Sr2AlTaO6 (strontium aluminum tantalate) (space group R-3)
functional: GGA-PBE
volume of the unit cell (hexagonal axes): 363.3 Å³
number of formula units Z: 3
volume per atom: 12.11 Å³

TaHf5O12 (space group C2/m)
functional: PET-OMat-S (machine-learned potential)
unit-cell volume (Z = 2): 452.4 Å³

SrIr2 (space group Fd-3m)
functional: r²SCAN
cell volume V: 458.2 Å³
number of formula units Z: 8

TaMnRh6 (space group P4/mmm)
functional: r²SCAN
unit cell volume: 113.5 Å³
number of atoms in the cell: 8

Y3Rh9Sn3Si2 (space group P-62m)
functional: r²SCAN
cell volume: 287.1 Å³
number of formula units Z: 1
volume per atom: 16.89 Å³

ZrTa2NbN4 (space group P2/m)
functional: GGA-PBEsol
unit cell volume (Z = 1): 86.06 Å³

LuSF (space group P4/nmm)
functional: r²SCAN
unit cell volume (Z = 2): 91.89 Å³
volume per atom: 15.32 Å³

RhZnCu4 (space group F-43m)
functional: HSE
unit cell volume: 306.3 Å³
number of formula units Z: 4